First-principles data

| Crystal | Space group | Case | Functional | Result | observed |
|---|---|---|---|---|---|
| KNa3Be2I8 | Pmc21 | - | r2SCAN+rVV10 | rigidity modulus 4.6 GPa; elastic modulus (E) 12.4 GPa | - |
| dilithium metasilicate (Li₂SiO₃) | Cmc2₁ | - | DD-r2SCANH | calculated band gap E_g 9.63 eV | - |
| Pd₆As | P4/mmm | - | r²SCAN | flat-surface absorptance averaged over the solar spectrum 36 %; plasmonic quality factor −ε_1/ε_2 at 532 nm 0.20; power reflection coefficient at 532 nm 55 %; T_vis (daylight, 10 nm thick film) 26 %; difference in reflectivity between polarization directions at a wavelength of 532 nm 3 points | - |
| LiNi₂CuB₂ | P2₁ | - | r²SCAN | cell volume per atom 9.8 Å3/atom | - |
| TiN (4 nm) with Al + S at the Σ5(210) GBs | - | - | PBE with saddles | decimal logarithm of the life in hours 4.03; solution energy of copper 0.924 eV; activation energy for copper migration 0.895 eV; excess energy per unit grain boundary area -0.688 J m⁻² | - |
| SnS grown at 700 °C (anion share 1) with Tl at a doping level of 10^19 cm⁻³ | - | - | r2SCAN | log10 of the hole concentration in cm⁻³ 20.41; acceptor ionization energy 0.00336 eV; log₁₀(compensating charge density/cm⁻³) 15.51; log₁₀ solid solubility (cm⁻³) 20.64; supersaturation of the dopant -0.413 eV | - |
| vanadium antimonate (VSbO₄) | P2₁/m | - | r2SCAN+rVV10 | rigidity modulus 18.7 GPa; elastic modulus (E) 46 GPa | - |
| ReMnSi | Pnma | - | r²SCAN | maximum local magnetic moment 2.59 μB; saturation magnetisation μ_0M_s 0.00 T; spin polarization ratio at the Fermi energy (absolute value) 0.0 %; E(lowest non-FM order) − E(FM) -37.9 meV per magnetic atom | - |
| NiMnSe₂ | C2 | - | r²SCAN | E(lowest non-FM order) − E(FM) 13 meV per magnetic atom | - |
| TmNiBe₂ | R-3m | - | PBE | rigidity modulus 49 GPa; elastic modulus (E) 127 GPa | - |
| PtCuAl | P3m1 | - | r²SCAN | DOS near E_F (about ±0.2 eV) 0.414 states/eV per atom; mean magnitude of the group velocity on the Fermi surface 7.429 10⁵ m/s; polycrystalline shear modulus in the Voigt-Reuss-Hill approximation 56.77 GPa; aggregate Young's modulus Y (VRH) 152.8 GPa; elastic stiffness coefficient c11 229.2 GPa; elastic stiffness coefficient c12 124.4 GPa | - |
| HgAlGaS₄ | I-4 | - | PBEsol | total (electronic + ionic) dielectric constant 10.9 | - |
| A-type lanthanum(III) oxide | - | under uniaxial strain of -0.5% in the [11-20] direction | PBEsol | a 3.909 Å; cell parameter along the c axis 6.044 Å; density 6.793 g/cm³; average nearest-neighbor distance ⟨d_NN⟩ 2.414 Å; d_min(O–first shell) 2.346 Å; maximum first-shell O–neighbour separation r_max 2.716 Å | unstrained La2O3 (P-3m1): density = 6.51 g/cm³ (approximate); unstrained La2O3 (hP5, P-3m1): a = 3.94 Å |
| tricalcium diarsenide (Ca₃As₂) | P-3m1 | - | r²SCAN | density 3.16 g/cm³; atomisation energy per atom 3.76 eV atom⁻¹ | Ca3As2 (phase not stated): density = 3.031 g/cm³ (298 K) |
| In₄Ga₃AlN₈ | P3m1 | - | PBEsol | cell volume per atom 13.3 Å3/atom | - |
| UFe2C2 | P-3m1 | - | r²SCAN | formation energy 0.00 eV atom⁻¹ | - |